Calculated properties

Q: What does r²SCAN shifted to the HSE06 gap+SOC give for rhombohedral NaAgPb2Br6 (#146)?
A: The refractive index at long wavelengths is 2.13, the electronic permittivity is 4.56, the refractive index at 589 nm is 2.27, the birefringence at long wavelengths is 0.033, the birefringence at 589 nm is 0.043 and the Abbe number is 9.8.

Q: What does r²SCAN shifted to the HSE06 gap give for tetragonal AgBiOSe (#129)?
A: The refractive index at long wavelengths is 3.19, the electronic permittivity is 10.2, the refractive index at 589 nm is 3.86, the birefringence at long wavelengths is 0.119, the birefringence at 589 nm is 0.276 and the onset of direct absorption at 1 per μm is 1.42 eV.

Q: What does r²SCAN+rVV10 shifted to the HSE06 gap give for rhombohedral HgP2 (#160)?
A: The refractive index at long wavelengths is 4.15, the electronic permittivity is 17.3, the refractive index at 589 nm is 3.36, the birefringence at long wavelengths is 0.923, the birefringence at 589 nm is 0.071 and the onset of direct absorption at 1 per μm is 1.05 eV.

Q: What does r²SCAN shifted to the HSE06 gap+SOC give for RbTlCl2 (P4/mmm)?
A: The refractive index at long wavelengths is 2.00, the electronic permittivity is 3.99, the refractive index at 589 nm is 2.08, the birefringence at long wavelengths is 0.004, the birefringence at 589 nm is 0.005 and the Abbe number is 16.

Q: What does r²SCAN shifted to the HSE06 gap+SOC give for tetragonal BaBiTe2F (#129)?
A: The refractive index at long wavelengths is 5.15, the electronic permittivity is 26.6, the birefringence at long wavelengths is 2.565, the birefringence at 589 nm is 1.810 and the onset of direct absorption at 1 per μm is 0.58 eV.

Q: What does r²SCAN+rVV10 shifted to the HSE06 gap give for orthorhombic Rb2AgBr3 (#62)?
A: The refractive index at long wavelengths is 1.75, the electronic permittivity is 3.06, the refractive index at 589 nm is 1.79, the birefringence at long wavelengths is 0.019, the birefringence at 589 nm is 0.024 and the Abbe number is 29.

Q: What does r²SCAN+rVV10 shifted to the HSE06 gap give for rhombohedral Y3In3HfSe8 (#166)?
A: The refractive index at long wavelengths is 2.89, the electronic permittivity is 8.37, the refractive index at 589 nm is 3.43, the birefringence at long wavelengths is 0.226, the birefringence at 589 nm is 0.595 and the onset of direct absorption at 1 per μm is 1.80 eV.

Task: estimate the r²SCAN+rVV10 shifted to the HSE06 gap result for FrCuO (Cmcm).
Answer: refractive index at long wavelengths 2.01, electronic permittivity 4.05, refractive index at 589 nm 2.24, birefringence at long wavelengths 0.351, birefringence at 589 nm 0.777 and onset of direct absorption at 1 per μm 1.94 eV

Q: What does r²SCAN+rVV10 shifted to the HSE06 gap give for monoclinic Tl3Nd2SmSe6 (#12)?
A: The refractive index at long wavelengths is 2.74, the electronic permittivity is 7.50, the refractive index at 589 nm is 3.01, the birefringence at long wavelengths is 0.044, the birefringence at 589 nm is 0.057 and the onset of direct absorption at 1 per μm is 2.64 eV.

Q: What does r²SCAN+rVV10 shifted to the HSE06 gap give for triclinic C4H12N4O7Zn (#2)?
A: The refractive index at long wavelengths is 1.63, the electronic permittivity is 2.64, the refractive index at 589 nm is 1.64, the birefringence at long wavelengths is 0.069, the birefringence at 589 nm is 0.074 and the Abbe number is 52.

Task: estimate the r²SCAN+rVV10 shifted to the HSE06 gap result for orthorhombic Ra2CdAs2 (#36).
Answer: refractive index at long wavelengths 3.13, electronic permittivity 9.80, refractive index at 589 nm 3.69, birefringence at long wavelengths 0.011, birefringence at 589 nm 0.340 and onset of direct absorption at 1 per μm 0.95 eV

Q: What does r²SCAN shifted to the HSE06 gap give for monoclinic K3LuV2O8 (#11)?
A: The refractive index at long wavelengths is 1.84, the electronic permittivity is 3.39, the refractive index at 589 nm is 1.88, the birefringence at long wavelengths is 0.027, the birefringence at 589 nm is 0.027 and the Abbe number is 30.